DFT results

formula  space group  method  result
CsMg2Cd2As3  P-4m2, no. 115  r²SCAN  cell volume 219.8 Å³; number of atoms in the cell 8
AgLiCl2  R-3m, no. 166  MACE-MPA-0+D3(BJ) (machine-learned potential)  cell volume (hexagonal axes) 223.0 Å³; number of atoms in the cell 12; volume per atom 18.58 Å³
LiBaSb  P63/mmc, no. 194  r²SCAN+rVV10  cell volume (Z = 2) 189.7 Å³
V2Al  Cmcm, no. 63  PET-OMat-S (machine-learned potential)  cell volume (Z = 4) 168.6 Å³; volume per atom 14.05 Å³
Hf2ZrTiO8  Imm2, no. 44  HSE06  cell volume (24 atoms) 289.0 Å³; volume per atom 12.04 Å³
Y2Cu2Se  P-6m2, no. 187  OFR2  cell volume (5 atoms) 104.3 Å³
Ho(IO3)3  R-3, no. 148  r²SCAN+D4  cell volume (hexagonal axes, Z = 6) 1228 Å³
CuGaO2  Cmmm  GGA-PBE  cell volume (Z = 4) 208.1 Å³
SrCd2O3  Cmmm, no. 65  HSE06  cell volume (Z = 2) 196.0 Å³
MnTcO4F  C2/m, no. 12  r²SCAN+U  cell volume 453.0 Å³; number of atoms in the cell 28
CdHg2SnTe4  I-4, no. 82  r²SCAN+D3(BJ)-ATM  cell volume (16 atoms) 601.9 Å³
Dy3Hg5Tl  P63/mcm, no. 193  r²SCAN  cell volume 434.0 Å³; number of atoms in the cell 18; volume per atom 24.11 Å³